First-principles data

Y-Pd-Pt compound YPd₄Pt (C2/m) by r2SCAN → unit-cell volume (Z = 2) 197.9 Å³
Pb₃CdSTe₃ (R3m) by PBEsol → cell volume V (hexagonal axes) 711.6 Å³, number of atoms in the cell 24
skutterudite iridium triantimonide by PBEsol → cell volume 798.4 Å³, number of atoms in the cell 32
NaAgSnS₃ (sodium silver tin sulfide) (Cc) by r2SCAN → cell volume (24 atoms) 628.1 Å³